{"compound": "CsSb2F7", "space_group": "C2/c, no. 15", "method": "r2SCAN", "percentage change in lattice constant a for a volume change of 1%": 0.04, "Δb/b (%) per 1% ΔV/V": 0.95, "Δc/c0 in percent at a ΔV/V0 of 1%": 0.02}
{"compound": "Mg15Si", "space_group": "P-6m2", "method": "r2SCAN", "percentage change in lattice constant a for a volume change of 1%": 0.34, "Δc/c0 in percent at a ΔV/V0 of 1%": 0.32}
{"compound": "K2SiP2", "space_group": "Ibam, no. 72", "method": "r2SCAN+rVV10", "percentage change in lattice constant a for a volume change of 1%": 0.44, "Δb/b (%) per 1% ΔV/V": 0.35, "Δc/c0 in percent at a ΔV/V0 of 1%": 0.21}
{"compound": "Sr2V2O7", "space_group": "C2/m, no. 12", "method": "r2SCAN", "percentage change in lattice constant a for a volume change of 1%": 0.09, "Δb/b (%) per 1% ΔV/V": 0.61, "Δc/c0 in percent at a ΔV/V0 of 1%": 0.36}